DFT results

Within r²SCAN, a film of Ti₂N on GaSb(001) is found to have an interface energy per unit area of 1.56 J/m². a film of Rh₂P on AlN(0001̄) was studied in r²SCAN, where its interface energy per unit area equals 2.51 J/m². a film of VSi₂ on InGaAs₂(110) was studied in r²SCAN, where its interface energy per unit area equals 1.56 J/m². Within r²SCAN, a film of ScCu on 3C-SiC(110) is found to have an interface energy per unit area of 1.08 J/m². a film of LaRh₃ on 4H-SiC(0001) was studied in r²SCAN, where its interface energy per unit area equals 0.42 J/m². Within r²SCAN, NiSb on ZnTe(110) is found to have an interface energy per unit area of 0.83 J/m². a film of WRh₃ on AlGaN₂(0001) was studied in r²SCAN, where its interface energy per unit area equals 1.42 J/m². Within r²SCAN, a film of Zr on InP(001) is found to have an interface energy per unit area of -2.11 J/m². Within r²SCAN, Sc3RuC4 on GaN(0001) is found to have an interface energy per unit area of 0.11 J/m².